First-principles data

- AgRhTi4 [P4/mmm]: DFT-r2SCAN E_above_hull 13 meV atom⁻¹, cohesive energy (E_coh) 4.85 eV atom⁻¹, density of states at the Fermi level 0.54 per eV per atom, bare electronic specific heat coefficient γ 7.62 mJ/(mol K²), theoretical density 6.86 g/cc
- K3MnCrO8 [R3m]: DFT-r2SCAN phonon entropy at 50 K 47 J/(mol K), phonon entropy at 100 K 129 J/(mol K), phonon entropy at 200 K 255 J/(mol K), phonon entropy at 298 K 347 J/(mol K), phonon entropy at 600 K 537 J/(mol K), phonon entropy at 1000 K 693 J/(mol K)
- Sc3CSe2 [Immm]: DFT-r2SCAN E_above_hull 46 meV atom⁻¹, cohesive energy (E_coh) 5.63 eV atom⁻¹, density of states at the Fermi level 0.34 per eV per atom, bare electronic specific heat coefficient γ 4.74 mJ/(mol K²), theoretical density 4.75 g/cc
- Al4Ga2AuLa [P4/mmm]: DFT-r2SCAN E_above_hull 0.0 meV atom⁻¹, cohesive energy (E_coh) 3.97 eV atom⁻¹, density of states at the Fermi level 0.21 per eV per atom, bare electronic specific heat coefficient γ 4.00 mJ/(mol K²), theoretical density 6.24 g/cc, heat of formation with spin-orbit effects included -0.560 eV atom⁻¹
- Cs2H2P2O7 [C2/c]: DFT-r2SCAN molar heat capacity at constant volume at 50 K 74 J/(mol K), molar heat capacity at constant volume at 100 K 113 J/(mol K), molar heat capacity at constant volume at 200 K 162 J/(mol K), molar heat capacity at constant volume at 298 K 198 J/(mol K), molar heat capacity at constant volume at 600 K 261 J/(mol K), molar heat capacity at constant volume at 1000 K 292 J/(mol K)
- CoTiAs [Pnma]: DFT-r2SCAN E_above_hull 95 meV atom⁻¹, cohesive energy (E_coh) 4.86 eV atom⁻¹, density of states at the Fermi level 0.19 per eV per atom, bare electronic specific heat coefficient γ 1.32 mJ/(mol K²), theoretical density 7.57 g/cc
- CoAg4Al3 [Pm], on the lattice of CoAg4Cu3: PBEsol+DMFT electronic specific-heat coefficient γ 12.624 mJ/(mol K²)
- LaHfCu [P4/nmm]: DFT-r2SCAN E_above_hull 64 meV atom⁻¹, cohesive energy (E_coh) 4.80 eV atom⁻¹, density of states at the Fermi level 0.88 per eV per atom, bare electronic specific heat coefficient γ 6.21 mJ/(mol K²), theoretical density 9.15 g/cc, heat of formation with spin-orbit effects included -0.072 eV atom⁻¹
- GaNiMgO4 [Imma], -0.5% biaxial strain in the (100) plane: PBEsol+DMFT electronic specific-heat coefficient γ 27.419 mJ/(mol K²)
- Mn2YB6 [Immm]: DFT-r2SCAN E_above_hull 5 meV atom⁻¹, cohesive energy (E_coh) 5.87 eV atom⁻¹, density of states at the Fermi level 0.19 per eV per atom, bare electronic specific heat coefficient γ 3.96 mJ/(mol K²), theoretical density 5.34 g/cc
- La3Pt2Cu2Si4 [Immm]: DFT-r2SCAN E_above_hull 87 meV atom⁻¹, cohesive energy (E_coh) 5.38 eV atom⁻¹, density of states at the Fermi level 0.64 per eV per atom, bare electronic specific heat coefficient γ 16.6 mJ/(mol K²), theoretical density 7.93 g/cc, heat of formation with spin-orbit effects included -0.867 eV atom⁻¹
- Au13Al2 [P-1]: DFT-r2SCAN E_above_hull 24 meV atom⁻¹, cohesive energy (E_coh) 3.56 eV atom⁻¹, density of states at the Fermi level 0.29 per eV per atom, bare electronic specific heat coefficient γ 10.2 mJ/(mol K²), theoretical density 16.74 g/cc, heat of formation with spin-orbit effects included -0.123 eV atom⁻¹
- BiIn6Mg2 [C2/m]: DFT-r2SCAN cohesive energy (E_coh) 2.26 eV atom⁻¹, density of states at the Fermi level 0.43 per eV per atom, bare electronic specific heat coefficient γ 9.09 mJ/(mol K²), theoretical density 6.82 g/cc, heat of formation with spin-orbit effects included -0.026 eV atom⁻¹
- MgHgSe2 [P21/m]: r2SCAN+rVV10 molar heat capacity at constant volume at 50 K 41.6 J/(mol K), molar heat capacity at constant volume at 100 K 71.2 J/(mol K), molar heat capacity at constant volume at 200 K 90.4 J/(mol K), molar heat capacity at constant volume at 298 K 95.2 J/(mol K), molar heat capacity at constant volume at 600 K 98.8 J/(mol K), molar heat capacity at constant volume at 1000 K 99.2 J/(mol K)
- Ru6TaHf5 [Immm]: DFT-r2SCAN E_above_hull 12 meV atom⁻¹, cohesive energy (E_coh) 7.24 eV atom⁻¹, density of states at the Fermi level 0.35 per eV per atom, bare electronic specific heat coefficient γ 9.8 mJ/(mol K²), theoretical density 13.98 g/cc, heat of formation with spin-orbit effects included -0.790 eV atom⁻¹
- orthorhombic Y2W3O12 [Pbcn]: DFT-r2SCAN phonon entropy at 50 K 65 J/(mol K), phonon entropy at 100 K 156 J/(mol K), phonon entropy at 200 K 313 J/(mol K), phonon entropy at 298 K 430 J/(mol K), phonon entropy at 600 K 678 J/(mol K), phonon entropy at 1000 K 882 J/(mol K)